DFT results

crystal & symmetry & case & functional & remark & result & expt. \\
\hline
glassy ZrO2–Nb2O5–Al2O3 (73.4 mol% ZrO2, 16.5 mol% Nb2O5, 10.1 mol% Al2O3) & - & - & r²SCAN+rVV10 & a learned potential made the glass & density ρ 4.988 g/cm^3; Young's modulus (Y) 121.151 GPa; average coordination number of the cations 6.050; average nearest-neighbor bond length 2.057 Å; formation energy E_f -3.363 eV per atom & - \\
tetragonal Nb14MoSn & P4/mmm & - & r2SCAN meta-GGA & - & mean atoms-in-molecules (AIM) basin volume for Nb 17.7 Å3; mean atoms-in-molecules (AIM) basin volume for Mo 19.2 Å3; mean atoms-in-molecules (AIM) basin volume for Sn 23.0 Å3 & - \\
trigonal Au4Ga3Bi3 & P3m1 & on the lattice of Au4Ga3Sb3 & HSE06 hybrid DFT & - & calculated band-gap energy 0.00 eV & - \\
orthorhombic SiO2 & Pnma & - & SevenNet-0 (machine-learned potential) & - & frequency of the lowest Γ-point optical mode (negative values denote imaginary frequencies) 96.47 1/cm & - \\
trigonal CoAg2Cu3 & P3m1 & - & DFT (PBEsol) & - & average DOS within approximately ±0.2 eV of the Fermi level 0.557 states/eV per atom; largest on-site spin moment 1.684 Bohr magnetons & - \\
FeCoGe4 & Cmmm & - & r2SCAN meta-GGA & - & interband contribution to ε2 at 0.5 eV 5.8; interband contribution to ε2 at 0.75 eV 3.2; interband contribution to ε2 at 1 eV 3.4; interband contribution to ε2 at 1.25 eV 4.7; interband contribution to ε2 at 1.5 eV 9.0; interband contribution to ε2 at 2 eV 12 & - \\
BiNbO4 & Cc & - & r²SCANh & - & static k value 65.6 & BiNbO4 (Pnna): static permittivity = 41.5 (ceramic, microwave, with 0.4 wt% B2O3 sintering aid, sintered 960 C) \\
tetragonal RbCdP & P4/nmm & - & PET-OMat-S+D3(BJ) (machine-learned potential) & - & volume per atom 26.8 A^3/atom & - \\
(112)-oriented tetragonal LiCu3 surface & I4/mmm & - & r2SCAN meta-GGA & - & workfunction 4.02 eV & - \\
rhombohedral PrAlO3 & R-3c & - & HSE06 hybrid DFT & - & C33 427 GPa; C44 127 GPa; C66 117 GPa & - \\
AlV3O6 & R3 & - & r2SCAN meta-GGA & not the ground state; without LO-TO splitting & top zone-centre optical mode 660 1/cm & - \\
cubic Cs2NaLuI6 & Fm-3m & - & r²SCAN+rVV10 & - & occupied I 5p band centre relative to the VBM -1.28 eV & - \\